First-principles data

Q: What does DFT-HSE06 give for Ba3ZnTaNbO9 (P3m1, no. 156)?
A: The unit cell volume (Z = 1) is 205.4 Å³.

Q: What does BEEF-vdW give for In2TiZnN (P4/mmm)?
A: The unit-cell volume (5 atoms) is 97.35 Å³.

Task: estimate the DFT-r2SCAN result for CrMn2GaN (P4/mmm, no. 123).
Answer: unit cell volume (5 atoms) 62.00 Å³

Q: What does DFT-PBEsol give for Nb2SnC MAX phase?
A: The unit cell volume is 124.4 Å³ and the number of atoms in the cell is 8.

Task: estimate the MACE-MPA-0+D3(BJ) (machine-learned potential) result for LaGaBi2O6 (R3, no. 146).
Answer: unit cell volume (hexagonal axes) 446.5 Å³ and number of formula units Z 3

Q: What does DFT-PBEsol give for Mg4STe3 (Amm2)?
A: The cell volume (16 atoms) is 485.2 Å³ and the volume per atom is 30.32 Å³.

Q: What does DFT-r2SCAN give for LiBiS2 (R-3m, no. 166)?
A: The unit cell volume (hexagonal axes) is 258.5 Å³ and the number of formula units Z is 3.

Task: estimate the HSEsol result for Ga2AlAsSe3 (Cm).
Answer: unit cell volume 334.2 Å³, number of atoms in the cell 14 and volume per atom 23.87 Å³

Task: estimate the r²SCAN+D3(BJ) result for Mo2SSe3 (Pmc21, no. 26).
Answer: cell volume V 238.2 Å³ and number of formula units Z 2

Task: estimate the DFT-PBEsol result for Al3BSb2As2 (Amm2, no. 38).
Answer: unit cell volume (16 atoms) 372.4 Å³

Task: estimate the DFT-PBE result for SiGe2N4 (I-42d).
Answer: unit cell volume 307.4 Å³, number of atoms in the cell 28 and volume per atom 10.98 Å³

Q: What does DFT (LDA) give for MgZn3S4 (C2/m, no. 12)?
A: The unit cell volume is 255.2 Å³ and the number of formula units Z is 2.

Q: What does DFT-PBEsol give for Mg2Pd3Sb (C2/m, no. 12)?
A: The cell volume is 196.0 Å³ and the number of atoms in the cell is 12.

Q: What does DFT-r2SCAN give for CsAl2I6F (Pa-3, no. 205)?
A: The unit cell volume is 1895 Å³ and the number of formula units Z is 4.

Task: estimate the PET-OMat-S (machine-learned potential) result for Au5Ni4 (C2/m, no. 12).
Answer: unit cell volume 265.7 Å³, number of atoms in the cell 18 and volume per atom 14.76 Å³

Task: estimate the BLYP+D3 result for In3AlAs4 (Cm, no. 8).
Answer: unit cell volume 454.8 Å³ and number of formula units Z 2

Q: What does PET-OMat-S+D3(BJ) (machine-learned potential) give for CdZnS2 (Ima2)?
A: The unit cell volume is 710.5 Å³ and the number of atoms in the cell is 32.

Task: estimate the DFT-PBE result for B2NP (P3m1, no. 156).
Answer: unit cell volume 35.44 Å³ and number of formula units Z 1

Q: What does r²SCAN+U+rVV10 give for V2WBr12 (P-31m, no. 162)?
A: The unit cell volume is 427.2 Å³, the number of atoms in the cell is 15 and the volume per atom is 28.48 Å³.

Q: What does DFT-r2SCAN give for Na2Mg(SeO4)2·2H2O (P-1, no. 2)?
A: The unit-cell volume is 205.2 Å³ and the number of atoms in the cell is 19.

Task: estimate the PET-OMat-S (machine-learned potential) result for HfZrNi2Au (Cmmm, no. 65).
Answer: unit cell volume (Z = 4) 326.2 Å³

Q: What does r²SCAN+D3(BJ)-ATM give for MgAg2GeS4 (I-4)?
A: The cell volume is 353.2 Å³, the number of formula units Z is 2 and the volume per atom is 22.07 Å³.

Task: estimate the PET-OMat-S (machine-learned potential) result for Ta2VC3 (Immm).
Answer: unit cell volume 127.3 Å³, number of atoms in the cell 12 and volume per atom 10.61 Å³

Task: estimate the r²SCAN+D3(BJ) result for Cs2MgI2Cl2 (I4/mmm, no. 139).
Answer: unit cell volume 509.7 Å³, number of formula units Z 2 and volume per atom 36.41 Å³